{"compound": "Zr4PtAl", "space_group": "I422", "method": "r2SCAN", "N(EF) [per eV per atom]": 0.91}
{"compound": "intermetallic La3Pd6Zn2", "space_group": "Im-3m, No. 229", "method": "r2SCAN", "N(EF) [per eV per atom]": 0.46}
{"compound": "intermetallic Y2CoNiSn4", "space_group": "Pm, No. 6", "method": "r2SCAN", "N(EF) [per eV per atom]": 0.28}
{"compound": "Fe2PdPt6", "space_group": "C2/m", "method": "r2SCAN", "N(EF) [per eV per atom]": 0.72}
{"compound": "intermetallic Mg8Au2Ga3", "space_group": "Cmmm, No. 65", "method": "r2SCAN", "N(EF) [per eV per atom]": 0.33}
{"compound": "intermetallic NiPt2Cu", "space_group": "P4/mmm, No. 123", "method": "r2SCAN", "N(EF) [per eV per atom]": 0.68}
{"compound": "intermetallic Ag4Zn4In", "space_group": "I4/mmm, No. 139", "method": "r2SCAN", "N(EF) [per eV per atom]": 0.25}
{"compound": "intermetallic V5Au", "space_group": "Cmmm, No. 65", "method": "r2SCAN", "N(EF) [per eV per atom]": 0.78}
{"compound": "Ta3CS3", "space_group": "P21/m", "method": "r2SCAN", "N(EF) [per eV per atom]": 0.27}
{"compound": "TlCoTc2O8 (thallium cobalt technetium oxide)", "space_group": "C2/m, No. 12", "method": "r2SCAN+U", "N(EF) [per eV per atom]": 0.24}
{"compound": "Ag2AuSnTe4", "space_group": "I-42m", "method": "r2SCAN+rVV10", "N(EF) [per eV per atom]": 0.46}
{"compound": "HfNi3", "space_group": "R-3m", "method": "r2SCAN", "N(EF) [per eV per atom]": 0.24}
{"compound": "intermetallic Hf9Re4Fe", "space_group": "P63/mmc, No. 194", "method": "r2SCAN", "N(EF) [per eV per atom]": 0.70}
{"compound": "intermetallic Y3PdGa3", "space_group": "C2/m, No. 12", "method": "r2SCAN", "N(EF) [per eV per atom]": 0.49}
{"compound": "C2H12FeN10O6", "space_group": "P-1", "method": "r2SCAN+rVV10", "N(EF) [per eV per atom]": 0.053}
{"compound": "Ti3P", "space_group": "I-4", "method": "r2SCAN", "N(EF) [per eV per atom]": 0.62}
{"compound": "intermetallic La2Au3Zn4Al", "space_group": "P-4m2, No. 115", "method": "r2SCAN", "N(EF) [per eV per atom]": 0.60}
{"compound": "Li2Hg2In", "space_group": "P4/mbm", "method": "r2SCAN", "N(EF) [per eV per atom]": 0.32}
{"compound": "intermetallic Mg2Pt9Ga", "space_group": "P4/mmm, No. 123", "method": "r2SCAN", "N(EF) [per eV per atom]": 0.79}
{"compound": "intermetallic Zr3Fe8Ga", "space_group": "R3m, No. 160", "method": "r2SCAN", "N(EF) [per eV per atom]": 0.56}
{"compound": "Ti6Ir5Ge (titanium iridium germanide)", "space_group": "C2/m, No. 12", "method": "r2SCAN", "N(EF) [per eV per atom]": 0.45}
{"compound": "Tm2MgGe2 (thulium magnesium germanide)", "space_group": "P4/mbm, No. 127", "method": "r2SCAN", "N(EF) [per eV per atom]": 0.24}
{"compound": "La6Ir3Se (lanthanum iridium selenide)", "space_group": "P21/m, No. 11", "method": "r2SCAN", "N(EF) [per eV per atom]": 0.61}
{"compound": "intermetallic CeNiZn", "space_group": "P-62m, No. 189", "method": "r2SCAN", "N(EF) [per eV per atom]": 1.06}
{"compound": "YRe4B4 (yttrium rhenium boride)", "space_group": "P42/nmc, No. 137", "method": "r2SCAN", "N(EF) [per eV per atom]": 0.62}
{"compound": "Y2Sb (yttrium antimonide)", "space_group": "I4/mmm, No. 139", "method": "r2SCAN+rVV10", "N(EF) [per eV per atom]": 0.83}
{"compound": "FeIn2TeO8", "space_group": "Cmmm, No. 65", "method": "r2SCAN+U", "N(EF) [per eV per atom]": 0.11}
{"compound": "Ag3Mn2Cl8 (silver manganese chloride)", "space_group": "C2/m, No. 12", "method": "r2SCAN+U+rVV10", "N(EF) [per eV per atom]": 0.38}
{"compound": "intermetallic Pd2Pt6In", "space_group": "P42/mnm, No. 136", "method": "r2SCAN", "N(EF) [per eV per atom]": 0.98}
{"compound": "intermetallic PtCu6Zn", "space_group": "P4/mmm, No. 123", "method": "r2SCAN", "N(EF) [per eV per atom]": 0.28}
{"compound": "Sr2Ir2In3", "space_group": "C2/m", "method": "r2SCAN", "N(EF) [per eV per atom]": 0.37}
{"compound": "intermetallic ScZrTiAl", "space_group": "P4/nmm, No. 129", "method": "r2SCAN", "N(EF) [per eV per atom]": 0.74}